First-principles data

| Compound | Symmetry | Theory | Remark | Result |
|---|---|---|---|---|
| CeH₅Pt | Imm2, orthorhombic | r2SCAN | - | magnetic moment per formula unit 0.00 μB |
| CoZr | Cmcm, orthorhombic | r2SCAN+rVV10 | - | magnetic moment 0.00 μB/formula unit |
| naldrettite (Pd₂Sb) | - | r2SCAN | - | net magnetic moment per formula unit 0.00 μB |
| EuZn | Pm-3m | PBE | - | net moment per formula unit 0.00 μB |
| Fe₄Ge₂Hf | P4₂/mnm, tetragonal | r2SCAN | - | net moment 9.60 μB/formula unit |
| S₅Si₂ | P1̄, triclinic | r2SCAN+rVV10 | - | net magnetic moment 0.00 μB/formula unit |
| LiFeHf2O6 | R3 | r2SCAN | another spin order may be lower | total spin moment per formula unit 5.0 μB |
| K2BaCuGaSi3 | Pmn21 | r2SCANh | - | magnetic moment 0.00 μB per formula unit |